Computed values

compound	space group	case	theory	remark	result
Ni7 Y3 Zn2	R-3m	-	r2SCAN	-	average Bader charge of Y 1.58 e; average Bader charge of Ni -0.64 e; average Bader charge of Zn -0.12 e
ScW2Re2C4	P63mc	-	r2SCAN	-	crystallographic density Dx 13.91 g cm⁻³; ΔE vs. competing phases 97 meV per atom; E_coh per atom 7.43 eV atom⁻¹; DOS at the Fermi level 0.29 per eV per atom
Ir9 Mg1 Zr2	P4/mmm	-	r2SCAN	-	resistivity–mean free path product along the worst axis 15.9 ×10⁻¹⁶ Ω m²
Br6 Cs1 Mo1	C2/c	-	r²SCAN+U+rVV10 shifted to the HSE06 gap	-	n∞ 2.74; electronic dielectric constant 7.50; n at 589 nm 1.61; Δn (long-wavelength limit) 0.392; birefringence at a wavelength of 589 nm 0.897; photon energy at which the direct absorption coefficient reaches 1 μm⁻¹ 1.05 eV
Bi2 Co1 Hf4 Zr2	Amm2	-	EV93	-	density of states N(E) averaged over approximately EF ± 0.4 eV 0.770 states/eV per atom
TaCu5Al4	P4/mmm	-	PET-OMat-S (machine-learned potential)	-	lowest Γ-point phonon frequency excluding acoustic modes (imaginary reported as negative) 67.02 cm^-1
Ag1 Bi1 Ca2 S4	Fmm2	-	r2SCAN	signs depend on the cell's orientation	piezo coefficient d15 58.5 pC/N; piezo coefficient d24 23.4 pC/N; piezo coefficient d31 7.9 pC/N; piezo coefficient d32 -2.9 pC/N; piezo coefficient d33 15.8 pC/N
Na2 S2 Zn1	Ibam	-	r2SCAN	-	average Bader charge of Na 0.86 e; average Bader charge of Zn 0.87 e; average Bader charge of S -1.29 e
ScCu9Ga2	R-3m	-	r2SCAN	-	EFG tensor eigenvalue Vzz for Sc 3.00 ×10²¹ V/m²; η of the EFG at Sc 0.00; Sc quadrupolar coupling constant CQ (absolute value) 15.9 MHz; position of the highest-frequency peak in the scandium NQR spectrum 3.42 MHz; EFG tensor eigenvalue Vzz for Ga -1.08 ×10²¹ V/m²; η of the EFG at Ga 0.00
β-arsenic telluride	R-3m	vacancy on the tellurium sublattice (V_{Te}), site 6c at 0 0 0.22	DD-RSH-CAM	further charges may be stable	(+2/0) transition level above the valence band 0.28 eV; (+2/0) transition level below the conduction band 0.08 eV
BiTaO4	P-1	-	HSE06	-	electronic dielectric constant 5.20; refr. index 2.28; Δn 0.104; normal-incidence reflectance below the band gap 0.152; electronic contribution to the polarizability 11.4 Å³ per formula unit
VO2	Pca21	(010) surface, ending in O over V, O and O	r²SCAN+U	-	site-projected magnetic moment of the outermost V atoms 0.76 μB
Ca23 Ge1 Hf4 O32	Cm	-	r2SCAN	-	elastic shear modulus 69 GPa; elastic modulus (E) 169 GPa
orthorhombic barium disilicide	-	+1.5% uniaxial strain along [001]	PBEsol	-	strain energy 0.988 meV per atom; uniaxial stress σ (positive in tension) 0.754 GPa
Sr2CuO2F2	I4/mmm	-	r2SCAN	-	ab-plane effective electron mass 0.54 m₀
CoPd5P	P4/mmm	-	r2SCAN	-	slope of ln(magnetic moment) vs. ln(volume) -0.02; incompressibility K 179 GPa